First-principles data

Zr2TiNi (P4mm, no. 99) was studied in r2SCAN meta-GGA, where its formation energy relative to the convex hull equals 82 meV atom⁻¹, its energy of cohesion equals 5.33 eV atom⁻¹, its density of states at the Fermi level equals 1.07 per eV per atom, its Sommerfeld constant without mass enhancement equals 10.08 mJ/(mol K²) and its crystallographic density Dx equals 6.64 g/cm3. CaScBi (I4/mmm, no. 139) was studied in r2SCAN+rVV10, where its formation energy relative to the convex hull equals 0.0 meV atom⁻¹, its energy of cohesion equals 3.83 eV atom⁻¹, its density of states at the Fermi level equals 0.46 per eV per atom, its Sommerfeld constant without mass enhancement equals 3.27 mJ/(mol K²), its crystallographic density Dx equals 5.69 g/cm3 and its ΔHf (incl. SOC) equals -0.809 eV atom⁻¹.